DFT results

According to r2SCAN meta-GGA, a neutral O vacancy in Ba2Ir3O9 (I23) (site 12d at 0.36 0 0, O-rich) has a formation enthalpy of 2.95 eV. At the r2SCAN+rVV10 level, a neutral zinc vacancy defect (v_Zn) in AgSi₂Th₂Zn (Pmm2, No. 25) (Zn-rich) shows a formation enthalpy of 1.73 eV. At the r2SCAN meta-GGA level, a neutral nickel vacancy defect (v_Ni) in NiSc₂ (Fd3̄m, No. 227) (Ni-rich) shows a formation enthalpy of 1.07 eV. At the N12 level, a neutral selenium vacancy defect (v_Se) (next to 3 Ge and 3 Sn) in Ge₅Se₂Sn₃Te₆ (Cm, No. 8) (48-atom cell, from the pure elements) (remark: doubtful: it includes the strain energy of another functional's geometry) shows a formation enthalpy of 2.04 eV.